EuSeO3 [P21/m, No. 11]; DFT (r2SCAN); cell volume V (10 atoms) 148.7 Å³; volume per atom 14.87 Å³
TiPN3 [Cmc21, No. 36]; DFT (r2SCAN); cell volume V (20 atoms) 224.4 Å³